[r²SCAN+SOC] HfPd2In [No. 123], under biaxial strain of -0.8% in the (001) plane: V/N = 18.0 Å³ per atom
[HSE06+SOC] Sc2(CN2)3 (scandium carbodiimide) [No. 167], electrons in the conduction band: Seebeck coefficient α for a doping density of 1e+18/cm³ at 600 K = -808 μV K⁻¹, Seebeck coefficient α for a doping density of 1e+19/cm³ at 600 K = -610 μV K⁻¹, Seebeck coefficient α for a doping density of 1e+20/cm³ at 600 K = -412 μV K⁻¹, Seebeck coefficient α for a doping density of 1e+21/cm³ at 600 K = -214 μV K⁻¹
[r²SCAN] Tb3CuGeSe7 [No. 173]: avg. Bader charge (Tb) = 1.90 e, avg. Bader charge (Cu) = 0.27 e, avg. Bader charge (Ge) = 1.03 e, avg. Bader charge (Se) = -1.00 e
[r²SCAN+U] NaCrSi2O6 [No. 15]: net magnetic moment μ = 0.30 Bohr magnetons per atom
[r²SCAN] FeAl2S4 (iron thioaluminate) [No. 82]: energy above the convex hull = 0.0 meV atom⁻¹, cohesive energy = 4.43 eV atom⁻¹, ρ = 2.67 g/cc
[r²SCAN] Ni2RuIr2 [No. 71]: CIE L* = 90, CIELAB a* = 0.00, b* value = 2, CIELAB chroma C* = 2
[r²SCAN with HSE06 band edges] Li3Zn2SbO6 [No. 12], Sb-on-Zn antisite defect, at the allowed chemical potentials that minimize its formation energy (remark: further charges may be stable): defect formation energy of the +3 charge state for EF at the valence band edge = -5.98 eV, defect formation energy of the +2 charge state for EF at the valence band edge = -2.80 eV, defect formation energy of the +1 charge state for EF at the valence band edge = -0.19 eV
[r²SCAN] Mo2C8O2NCl2F2 [No. 38]: reflectance difference between polarizations at 633 nm = 78 points
[HSE] C9H9BN6O3 [No. 176]: calculated Eg = 4.49 eV
[HSE] CdSiF6 [No. 148], under biaxial strain of +2% in the (10-10) plane: calculated minimum direct band gap = 7.496 eV, E_strain = 1.954 meV atom⁻¹, average in-plane stress (σxx + σyy)/2 (tensile > 0) = 1.128 GPa
[HSE] CaInAlS4(1 1 0) surface [No. 63], outermost layer InAl, subsurface S, from the bulk band edges: surface IP = 6.88 eV
[r²SCAN+SOC] CdIn4As4S [No. 160], electrons in the conduction band (remark: The undoped crystal's own electrons and holes change the coefficient by 10 μV/K or more up to 10¹⁸ per cm³ at 600 K and up to 10¹⁸ at 900 K, and the second set's often at heavier doping and lower temperature too. Those values hang on the gap, and on giving electrons and holes the same relaxation time. r2SCAN usually makes a gap too narrow. HSE06 gives these bands a gap of 0.39 eV): max. power factor/τ (Seebeck magnitude ≥ 100 μV/K, T = 600 K) = 1.7 ×10¹⁰ W/(m K² s), max. power factor/τ (Seebeck magnitude ≥ 100 μV/K, T = 900 K) = 3.4 ×10¹⁰ W/(m K² s)
[r²SCAN] KAmHP3O10 [No. 2]: number of electrons in occupied 1s states per H atom = 0.3, normalized first moment of the occupied H 1s projected density of states about the VBM = -8.91 eV, number of electrons in occupied 3p states per P atom = 1.0, normalized first moment of the occupied P 3p projected density of states about the VBM = -6.88 eV, number of electrons in occupied 2p states per O atom = 4.9, normalized first moment of the occupied O 2p projected density of states about the VBM = -4.58 eV
[r²SCAN] Cr2RuC [R3m]: absorptive part of the interband relative permittivity at 3 eV = 22, absorptive part of the interband relative permittivity at 5 eV = 9.9
[r²SCAN] ordered Ba0.5Sr0.5BrF [No. 99]: nearest-neighbour Sr–F distance = 2.54 Å, nearest-neighbour Ba–F distance = 2.65 Å, nearest-neighbour Br–F distance = 3.31 Å, nearest-neighbour Ba–Br distance = 3.34 Å
[PBEsol+DMFT] ZrTaCr2O8 [No. 65], neutral missing O atom (next to 2 Cr and 1 Zr), 24-atom supercell: largest paramagnetic-state d-shell local moment at long times = 2.915 Bohr magnetons, maximum instantaneous local moment of a d shell = 3.059 Bohr magnetons